We ran DFT (PBEsol) on ordered Sn0.5Si0.5O2 [Cmmm] and found that its cell volume V is 119.4 Å³ and its number of atoms in the cell is 12.
We ran MACE-MPA-0 (machine-learned potential) on ScAlO3 [R3m] and found that its volume of the unit cell (hexagonal axes) is 159.1 Å³, its number of atoms in the cell is 15 and its volume per atom is 10.61 Å³.
When Al4NPSb2 [Pm] is calculated with DFT (PBEsol), the unit cell volume is 167.3 Å³, the number of formula units Z is 1 and the volume per atom is 20.91 Å³.
We ran DFT (PBEsol) on In6GaP2As5 [R3m] and found that its unit-cell volume (hexagonal axes, Z = 3) is 1118 Å³.
We ran r2SCAN+rVV10 on Rb4MgO3 [P-1] and found that its volume of the conventional unit cell (16 atoms) is 323.2 Å³.
When CaAgAsO4 [Pnma] is calculated with HSE06 hybrid DFT, the volume of the unit cell is 418.9 Å³, the number of atoms in the cell is 28 and the volume per atom is 14.96 Å³.
When YBiS2Se [P2/m] is calculated with PET-OMAD-S+D3(BJ) (machine-learned potential), the unit cell volume (10 atoms) is 248.1 Å³.
When Sr2IrPtGe6 [Amm2] is calculated with HSE06 hybrid DFT, the cell volume is 406.3 Å³ and the number of atoms in the cell is 20.
When CsAs2S3 [Imm2] is calculated with r2SCAN+rVV10, the conventional cell volume (Z = 4) is 759.4 Å³ and the volume per atom is 31.64 Å³.
When VS2 [Pa-3] is calculated with DFT (PBEsol), the cell volume V is 191.1 Å³ and the number of formula units Z is 4.
We ran r2SCAN+D3(BJ) on H2GaBr5 [P1] and found that its volume of the conventional unit cell is 219.2 Å³, its number of atoms in the cell is 8 and its volume per atom is 27.40 Å³.
When LaAgBi2 [P4/nmm] is calculated with r2SCAN+rVV10, the unit cell volume (8 atoms) is 224.6 Å³ and the volume per atom is 28.07 Å³.
When WMoSTe3 [P3m1] is calculated with rev-vdW-DF2, the unit-cell volume is 139.7 Å³ and the number of formula units Z is 1.
When ZrSi3O8 [Fmm2] is calculated with rigid-ion Morse (force field), the unit cell volume is 1017 Å³ and the number of atoms in the cell is 48.
When BaPbTi2O6 [P4mm] is calculated with DFT (PBEsol), the volume of the conventional unit cell (Z = 1) is 124.1 Å³.
When Sr3PbSe4 [Pm-3m] is calculated with PET-OMAD-S (machine-learned potential), the volume of the unit cell (8 atoms) is 235.7 Å³.
We ran r2SCAN meta-GGA on NaTa6C6F2 [P-4m2] and found that its conventional cell volume is 178.7 Å³ and its number of atoms in the cell is 15.
We ran vdW-DF-cx on monoclinic TaNi3 and found that its volume of the unit cell is 191.2 Å³ and its number of atoms in the cell is 16.
We ran DFT (PBEsol) on Fe [Fm-3m] (remark: doubtful) and found that its unit-cell volume is 39.39 Å³ and its number of atoms in the cell is 4.
We ran PET-OMAD-S (machine-learned potential) on PtHgSeTe [P4/mmm] and found that its cell volume is 87.27 Å³, its number of atoms in the cell is 4 and its volume per atom is 21.82 Å³.
We ran r2SCAN meta-GGA on MgHf2Ti2 [Cmmm] and found that its volume of the conventional unit cell (10 atoms) is 201.4 Å³.
When Bi2Si2O7 [C2/m] is calculated with r2SCAN+D3(BJ)-ATM, the cell volume (22 atoms) is 302.5 Å³.
We ran r2SCAN meta-GGA on LaRh6In5 [Cmmm] and found that its volume of the unit cell is 419.3 Å³, its number of formula units Z is 2 and its volume per atom is 17.47 Å³.
When LaAuAs2 [Pnma] is calculated with r2SCAN meta-GGA, the conventional cell volume is 365.3 Å³ and the number of formula units Z is 4.